Computed values

Formula & Symmetry & Case & Method & Remark & Defect formation enthalpy with the Fermi energy at midgap [eV] \\
\hline
hexagonal lithium peroxide (Li₂O₂) & P-62m & Cl-for-O substitution, 2e site (0, 0, 0.31), in equilibrium with the decomposition products of the host & r²SCAN with HSE06 band edges & - & 2.38 \\
rhombohedral CuSbS₃ & R-3 & S interstitial, defect formation energy minimized over growth conditions & r²SCAN+rVV10 with HSE06 band edges & further charges may be stable & 1.28 \\
rhombohedral terbium rhodium iodide (Tb₇RhI₁₂) & R-3 & O-for-I substitution, 18f site at (0.05, 0.18, 0.84), most favorable growth conditions for the defect & r²SCAN+rVV10 with HSE06 band edges & - & 1.14 \\
anorpiment (arsenic(III) sulfide) & - & H interstitial, defect formation energy minimized over growth conditions & r²SCAN+rVV10 with HSE06 band edges & - & 1.49 \\
tetragonal Cd₂OSe & I-42d & O vacancy defect, defect formation energy minimized over growth conditions & r²SCAN with HSE06 band edges & further charges may be stable & -0.25 \\
orthorhombic Ga₅As₃Se₃ & Pmm2 & Se antisite on the As site, 2g (0, 0.17, 0.76), in the defect's most favourable growth limit & r²SCAN+rVV10 with HSE06 band edges & - & 0.61 \\
rhombohedral indium gallium zinc oxide (ZnInGaO₄) & R3m & Na interstitial, defect formation energy minimized over growth conditions & r²SCAN with HSE06 band edges & - & 0.46 \\
orthorhombic uranyl chloride (UO₂Cl₂) & Pnma & F-for-O substitution, Wyckoff 4c, x = 0.3, y = 0.25, z = 0.94, at equilibrium with the competing phases the host would decompose into & r²SCAN with HSE06 band edges & further charges may be stable & 0.12 \\
orthorhombic InAsS₃ & Cmc2₁ & F-for-S substitution, Wyck. 4a, frac. coords. 0 0.41 0.32, most defect-favoring growth limit & r²SCAN+rVV10 with HSE06 band edges & - & 0.46 \\
cubic calcium scandate (CaSc₂O₄) & Fd-3m & Ca vacancy defect, defect formation energy minimized over growth conditions & r²SCAN with HSE06 band edges & - & 1.58 \\
rhombohedral potassium erbium oxide (KErO₂) & R-3m & O interstitial, defect formation energy minimized over growth conditions & r²SCAN with HSE06 band edges & - & 2.38 \\
hexagonal calcium germanide (Ca₃Ge₄) & P6₃/m & C-for-Ge substitution, Wyckoff position 2d (2/3, 1/3, 0.25), most favorable growth conditions for the defect & r²SCAN with HSE06 band edges & - & 2.30 \\